DFT results

- film of KHoS2(0001) on rhombohedral InSe(0001): r2SCAN+rVV10 with HSE06 band edges (remark: 4f levels left out) valence band offset (KHoS2 relative to InSe) 1.30 eV, conduction band offset (KHoS2 relative to InSe) 3.36 eV
- Ba2HfO2S2 [I4/mmm]: r²SCAN optical permittivity ε_opt 4.97, ionic dielectric constant 69.4, real part of the refractive index 2.23, double refraction 0.038, below-bandgap Fresnel reflectance 0.145, optical polarizability 20.0 Å³ per formula unit
- ZrPbO4 [No. 109]: r2SCAN + SOC undoped electrical conductivity over relaxation time at 900 K 0.0017 ×10¹⁸ per Ω m s
- Zn3Au4MgY2 [No. 115]: r²SCAN unscreened plasma frequency 5.48 eV, Fermi velocity vF (rms) 7.03 ×10⁵ m/s, bulk resistivity × electron mean free path 11.9 ×10⁻¹⁶ Ω m², minimum unscreened plasma frequency 4.30 eV, ωp,max 5.99 eV, electrical resistivity times electron mean free path (ρ·λ) for transport along the best axis 10.1 ×10⁻¹⁶ Ω m²
- Cu4LaSi3 [No. 123]: r²SCAN Cu quadrupolar coupling constant CQ (absolute value) 10.5 MHz, highest ν_NQR(Cu) 5.68 MHz
- Al2TiSc [No. 123]: r²SCAN Ti–Al nearest-neighbor distance 2.84 Å, Sc–Sc nearest-neighbor distance 2.92 Å
- V4TiMnO12 [No. 5]: r2SCAN+U formation energy relative to the convex hull 58 meV per atom, crystallographic density Dx 3.33 g/cm³
- GaV4C2 [No. 63]: r²SCAN single-crystal elastic constant C44 93.2 GPa, single-crystal elastic constant C55 160 GPa, single-crystal elastic constant C66 194 GPa